Calculated properties

Q: What does DFT-r2SCAN give for a neutral Zn vacancy in rhombohedral ZnGa4As4S (R3m, no. 160) (Zn-rich limit)?
A: The formation energy is 2.31 eV.

Q: What does DFT-PBEsol give for a neutral In vacancy in InAlS3 (P63/mmc) (30-atom cell, from the pure elements) (remark: doubtful)?
A: The formation energy is 4.94 eV.

Q: What does DFT (LDA) give for a neutral Cu interstitial in Cd3HgZn2Te6 (P3m1) (36-atom cell, from the pure elements) (remark: doubtful: it includes the strain energy of another functional's geometry)?
A: The formation energy is 1.81 eV.

Q: What does DFT-r2SCAN give for a neutral O vacancy in orthorhombic BaPbSi2O6 (Cmcm, no. 63) (Wyckoff position 16h (0.24, 0.15, 0.05), in the O-rich limit)?
A: The formation energy is 5.42 eV.

Q: What does DFT-r2SCAN give for a neutral Sc vacancy in half-Heusler ScPtSb (Sc-rich limit)?
A: The formation energy is 3.58 eV.

Task: estimate the TM result for a neutral Sr vacancy in Li4SrBi2 (R-3m) (49-atom cell, from the pure elements) (remark: doubtful: it includes the strain energy of another functional's geometry).
Answer: formation energy 3.65 eV

Q: What does DFT-HSE06 give for a neutral Pt-on-La antisite in monoclinic La2Pt8P (Cm, no. 8) (33-atom cell, μi = μi(pure element)) (remark: doubtful: it includes the strain energy of another functional's geometry)?
A: The formation energy is 5.88 eV.

Q: What does PET-OMat-S (machine-learned potential) give for a neutral Ni-on-Ge antisite (site 1 of 5) in Ti5Pt4NiGe5 (Cm) (45-atom cell, from the pure elements)?
A: The formation energy is 2.34 eV.

Task: estimate the DFT-HSE06 result for a neutral Pt-on-Co antisite in tetragonal CoPt4 (I4/mmm, no. 139) (supercell of 25 atoms, under cobalt-rich conditions) (remark: doubtful: it includes the strain energy of another functional's geometry).
Answer: formation energy 1.20 eV

Q: What does SevenNet-0 (machine-learned potential) give for a neutral S-on-C antisite in hexagonal Zr3C2S (P6_3/mmc, no. 194) (48-atom cell, μi = μi(pure element))?
A: The formation energy is -0.91 eV.

Task: estimate the DFT-r2SCAN result for a neutral Ti vacancy in trigonal Ta2TiC3 (P-3m1, no. 164) (48-atom cell, μi = μi(pure element)).
Answer: formation energy 7.27 eV

Q: What does DFT-r2SCAN give for a neutral Ir vacancy in monoclinic Ba7Ir6O19 (C2/m, no. 12) (4i site at (0.32, 0, 0.23), Ir-rich conditions)?
A: The formation energy is 0.58 eV.

Task: estimate the DFT-r2SCAN result for a neutral O vacancy in triclinic Na2ZrGe2O7 (P-1, no. 2) (O-rich limit).
Answer: formation energy 3.81 eV

Task: estimate the DFT (LDA) result for a neutral native Cs interstitial in orthorhombic CsCuSe (Cmcm, no. 63) (36-atom cell, μi = μi(pure element)) (remark: doubtful: it includes the strain energy of another functional's geometry).
Answer: formation energy 0.52 eV

Q: What does DFT-r2SCAN give for a neutral Co-on-Nb antisite (next to 5 Al, 7 Co and 4 Nb) in orthorhombic NbCoAl (Amm2, no. 38) (36-atom cell, μi = μi(pure element)) (remark: doubtful)?
A: The formation energy is 0.48 eV.

Q: What does DFT-r2SCAN give for a neutral Ir vacancy in Cu3Au-type TaIr3 (Ir-rich limit)?
A: The formation energy is 3.27 eV.